Task: estimate the r²SCAN result for the Ca₂Ir₂Ge(111̄) surface (C2/c, #15) (Ca-terminated, with Ge beneath).
Answer: electron work function 3.01 eV

Task: estimate the r²SCAN result for the Ti₈Al₄CO₃(101̄0) surface (P3̄m1, #164) (terminated by 2 Al (out of Ti₄Al₂), with 4 Ti (out of Ti₄Al₂) and CO₃ beneath).
Answer: electron work function 3.73 eV

Task: estimate the r²SCAN result for the YCo₂RhSi₂(110) surface (Imma, #74) (Si-terminated, with Rh beneath).
Answer: electron work function 4.78 eV

Q: What does r²SCAN give for the Li₃PrSb₂(011̄1) surface (P3̄m1, #164) (Li-terminated, with Li and Sb beneath)?
A: The electron work function is 2.51 eV.

Task: estimate the r²SCAN result for the Ba₄Mn₃ScO₁₂(011̄2) surface (R3̄m, #166) (Ba-terminated, with 2 O beneath).
Answer: electron work function 5.05 eV

Task: estimate the r²SCAN result for the ErFe₄Al₈(110) surface (I4/mmm, #139) (terminated by a half layer of Fe, with 2 Al beneath).
Answer: electron work function 4.23 eV

Q: What does r²SCAN give for the CoAl(112̄0) surface (P3m1, #156) (film 5.3 angstroms in thickness)?
A: The electron work function is 4.29 eV.

Task: estimate the r²SCAN result for the MgPd₄Cu₃(001) surface (P4/mmm, #123) (terminated by 2 Pd, with MgCu beneath).
Answer: electron work function 4.42 eV

Task: estimate the r²SCAN result for the Nb₄NiGe(102) surface (P4/mcc, #124) (NSP calculation).
Answer: electron work function 3.94 eV

Q: What does GGA-PBEsol give for the Hf₂CrN₃(001) surface (Immm, #71) (film 9.2 angstroms in thickness)?
A: The electron work function is 3.52 eV.

Task: estimate the r²SCAN result for the YCo₂Ge₂(001) surface (I4/mmm, #139) (terminated by a half layer of Y, with Ge beneath).
Answer: electron work function 2.86 eV

Q: What does r²SCAN give for the (0001) surface of NiAs-type PtSn (P63/mmc) (ending in Sn over Pt)?
A: The electron work function is 3.73 eV.

Task: estimate the vdW-DF3-opt2 result for the LaSc₂Rh₉(100) surface (C2/m, #12) (film 4.2 angstroms in thickness).
Answer: electron work function 4.70 eV

Task: estimate the r2SCAN+rVV10 result for a 2D sheet of TaSSe (R3m, #160) (thickness 1 layer) (remark: doubtful).
Answer: electron work function 5.88 eV

Task: estimate the DFT-LDA result for the (100) surface of Sr3Cr2O8 (C2) (4.3 Å film).
Answer: electron work function 2.41 eV

Q: What does r²SCAN give for the Ca₂Rh₃Si₅(001) surface (C2/c, #15)?
A: The electron work function is 3.95 eV.

Task: estimate the r²SCAN result for the (101) surface of LaFeRhGe2 (I-4m2) (ending in half a plane of La over Rh).
Answer: electron work function 2.95 eV

Task: estimate the r²SCAN result for the (100) surface of MoPt3Si4 (Pnma) (ending in 2 Si over MoPt3).
Answer: electron work function 5.00 eV

Task: estimate the r²SCAN result for the Ba₇Al₁₃(101̄1) surface (P3̄m1, #164) (Ba-terminated, with Ba and Al beneath).
Answer: electron work function 1.86 eV

Task: estimate the GGA-PBEsol result for the (100) surface of Rh7In3 (C2/m) (13.7 Å film).
Answer: electron work function 4.70 eV

Q: What does r²SCAN give for the TaW₇(110) surface (Im3̄m, #229) (terminated by 4 W, with TaW₃ beneath)?
A: The electron work function is 4.83 eV.

Task: estimate the r²SCAN result for the Au₅CdAl₂(101) surface (Immm, #71).
Answer: electron work function 4.52 eV

Q: What does r2SCAN+D3(BJ) give for the (110) surface of Pd7SnP2 (Fmmm) (5.9 Å film)?
A: The electron work function is 4.53 eV.

Task: estimate the r²SCAN result for the Hg(0001) surface (P6/mmm, #191) (terminated by 2 Hg, with Hg beneath).
Answer: electron work function 4.09 eV
When Hg (solid, R-3m) is measured, the work function is 4.46 eV (polycrystal, 173 K, photoemission).

Q: What does r²SCAN give for the Tm₂Ni₃Si₅(010) surface (Ibam, #72) (NSP calculation)?
A: The electron work function is 4.37 eV.

Task: estimate the GGA-PBEsol result for the TaCoSi(112) surface (Pnma, #62) (NSP calculation).
Answer: electron work function 4.68 eV

Task: estimate the r2SCAN+rVV10 result for the Ca₂GdO₃(101̄1) surface (P3̄m1, #164).
Answer: electron work function 3.19 eV

Q: What does r²SCAN give for the (101) surface of Sr2NiPt3Al4 (P-4m2) (ending in NiAl over PtAl)?
A: The electron work function is 4.42 eV.

Task: estimate the r²SCAN result for the Ag₃O(0001) surface (P3̄1m, #162) (terminated by a half layer of O, with 3 Ag beneath).
Answer: electron work function 6.06 eV

Task: estimate the r²SCAN result for the Pd₁₆B₃(100) surface (C2/c, #15).
Answer: electron work function 4.77 eV

Task: estimate the HSE result for the (11-20) surface of HfSnS2 (R-3m) (13.9 Å film).
Answer: electron work function 4.21 eV

Q: What does GGA-PBEsol give for the ScHfP₂(101̄0) surface (R3̄m, #166) (film 5.3 angstroms in thickness)?
A: The electron work function is 4.20 eV.